Computed values

Formula & Symmetry & Functional & Remark & Magnetic moment per formula unit [μB] \\
\hline
monoclinic Pd-Au-Cd compound Pd4AuCd & C2/m & DFT-r2SCAN & - & 0.00 \\
orthorhombic K2AsP & P2_12_12_1 & DFT-HSE06 & - & 0.00 \\
Co3Pt2Fe3 & R-3m & SCAN+rVV10 & - & 15.90 \\
triclinic cobalt protactinium oxide Co3PaO6 & P-1 & r²SCAN+U & - & 4.0 \\
monoclinic iron fluoride FeF4 & P2_1/c & DFT-r2SCAN & - & 0.00 \\
tetragonal Mn-Fe-Pt compound MnFePt6 & P4/mmm & DFT-r2SCAN & - & 9.45 \\
monoclinic magnesium iron phosphide Mg2Fe12P7 & Pm & DFT-r2SCAN & - & 0.19 \\
tetragonal Mg-Nd-Ni compound MgNd2Ni2 & P4/mbm & PBEsol+SOC & other calculations of this phase find no net moment & 6.87 \\
CsGaP & P42/mcm & HSEsol & - & 0.00 \\
ZrTiVS6 & Cm & r²SCAN+D3(BJ) & another spin order may be lower & 1.00 \\
NaPu5Br12 & C2/m & r²SCAN+rVV10 & - & 29.00 \\
tetragonal yttrium iron silicide YFe2Si2 & I4/mmm & DFT-PBE & - & 0.00 \\
monoclinic Mn-Pd-Ga compound MnPd3Ga2 & P2/m & DFT-r2SCAN & - & 0.00 \\
rhombohedral Hf-Ti-Fe-Ga compound HfTiFe3Ga & R3m & DFT-r2SCAN & - & 4.02 \\
cubic Co-Ga compound Co3Ga & Fm-3m & DFT-r2SCAN & - & 5.01 \\
rhombohedral rubidium sodium oxide Rb2Na4O3 & R-3m & r²SCAN+rVV10 & - & 0.00 \\
tetragonal cobalt palladium platinum nitride CoPdPt2N & P4/mmm & DFT (LDA) & another spin order may be lower & 1.31 \\
trigonal Mn2GeBr6 & P-31m & TASK & another spin order may be lower & 10.00 \\
tetragonal silver mercury tin telluride Ag2HgSnTe4 & P-42m & DFT-PBEsol & - & 0.00 \\
orthorhombic Th-Cu compound Th5Cu6 & Cmmm & DFT-r2SCAN & - & 0.00 \\
trigonal strontium iridium rhodium oxide SrIrRhO6 & P-31m & DFT (LDA) & another spin order may be lower & 0.57 \\
monoclinic nickel tin oxide Ni3SnO5 & Pc & r²SCAN+U+rVV10 & - & 2.00 \\
KBa3Bi4O12 & Pmm2 & DFT-r2SCAN & - & 0.00 \\
monoclinic Mn3SO8 & P2 & r²SCAN-L & not the ground state & 11.00 \\
orthorhombic potassium palladium hydride KPdH2 & Cmcm & r²SCAN+rVV10 & - & 0.00 \\
O3-LiNiO2 & - & DFT-PBEsol & another spin order may be lower & 1.00 \\
AgAu2BiO & I4/mmm & r²SCAN+rVV10 & - & 0.00 \\
tetragonal Sr-Rh-Bi compound Sr5Rh2Bi & I4/mcm & DFT-r2SCAN & - & 0.00 \\
NiPdAuZn & Pmmm & DFT-HSE06 & doubtful: the cell isn't fully relaxed; another spin order may be lower & 0.96 \\
tetragonal Fe-Co-Ni compound FeCo2Ni & P4mm & revPBE & another spin order may be lower & 6.58 \\
cubic V-W compound V3W & Fm-3m & DFT-r2SCAN & - & 0.00 \\
tetragonal Ba2SbVO6 & I4/mmm & PBE+U & - & 0.00 \\